CaMnSn (100) surface (P4/nmm), top layer CaMnSn, then CaMnSn, from the bulk band edges
functional: r²SCAN
conduction band minimum below the vacuum level: 3.3 eV

MgSe3Zn2 (101) surface (Cc), top layer MgSe3Zn2, then MgSe3Zn2, from the bulk band edges
functional: HSE
conduction band minimum below the vacuum level: 3.6 eV

CaI4Tl2 (100) surface (C2/m), 19.6 Å slab
functional: TM
remark: doubtful: the cells may differ in a second way, such as a distortion that only some of them made, so their differences needn't come from the stated change
conduction band minimum below the vacuum level: 3.0 eV

popovite (As2Cu5O10), (110) surface plane, top layer CuO, then O, from the bulk band edges
functional: r²SCAN
conduction band minimum below the vacuum level: 5.5 eV

Sb2Te2S (R-3m), (0001) surface, ending in Te over Sb, from the bulk band edges
functional: HSE
conduction band minimum below the vacuum level: 4.3 eV

BeGeN2 (Pna21), (010) surface, 14.8 Å film
functional: optB86b-vdW
conduction band minimum below the vacuum level: 3.5 eV

sulvanite (Cu3S4V), (111) surface plane, top layer V, then 3 S, from the bulk band edges
functional: HSE
conduction band minimum below the vacuum level: 2.5 eV

GaScSr2Te5 (010) surface (Cmc21), top layer ScTe, then Te, from the bulk band edges
functional: r2SCAN+rVV10
conduction band minimum below the vacuum level: 4.3 eV

Ag2O11Te4 (001) surface (P-1), top layer Ag, then half a plane of Te and O, from the bulk band edges
functional: r²SCAN
conduction band minimum below the vacuum level: 3.1 eV

C5H6O6U (010) surface (P21/c), top layer H, then H, H, HC (out of H3C), O, O (out of CO), half a plane of C, half a plane of C, half a plane of C, C (out of CO), 2 H (out of H3C), 2 O and O, from the bulk band edges
functional: r2SCAN+rVV10
conduction band minimum below the vacuum level: 4.3 eV